{"formula": "AsTe", "sg": "P-1", "xc": "r2SCAN+rVV10", "average on-site force constant of As [N/m]": 129, "average on-site force constant of Te [N/m]": 89}
{"formula": "ZrCoIrGa", "sg": "F-43m", "xc": "DFT-r2SCAN", "unscreened plasma frequency [eV]": 3.17, "Fermi velocity vF (rms) [×10⁵ m/s]": 4.41, "bulk resistivity × electron mean free path [×10⁻¹⁶ Ω m²]": 23.1}
{"formula": "K2SrCdF6", "sg": "P21/c", "xc": "DFT-r2SCAN", "EFG tensor eigenvalue Vzz for K [×10²¹ V/m²]": -1.34, "asymmetry parameter η of the K EFG tensor": 0.60, "K quadrupolar coupling magnitude [MHz]": 1.95, "highest K NQR frequency [MHz]": 1.03, "EFG tensor eigenvalue Vzz for Sr [×10²¹ V/m²]": 1.65, "asymmetry parameter η of the Sr EFG tensor": 0.47}
{"formula": "TiFe2B2", "sg": "I4/mmm", "xc": "r2SCAN with spin–orbit coupling", "Ti orbital magnetic moment (spin quantization axis along c) [Bohr magnetons]": -0.001, "Fe orbital magnetic moment (spin quantization axis along c) [Bohr magnetons]": 0.032}